Calculated properties

Calculations on Fe5Zn4 [I4/mmm] with r2SCAN meta-GGA yield a volume of the conventional unit cell (Z = 2) of 225.4 Å³. Calculations on half-Heusler RuNbSb with LDA+SOC yield a volume of the unit cell (12 atoms) of 225.4 Å³. With r2SCAN meta-GGA, we obtain for Ca₃SbN [P6₃/mmc] a volume of the unit cell of 1833 Å³, a number of atoms in the cell of 80 and a volume per atom of 22.91 Å³. Calculations on Al₂CoSe₄ [P2₁/m] with r²SCAN+rVV10 yield a unit-cell volume (Z = 2) of 316.1 Å³.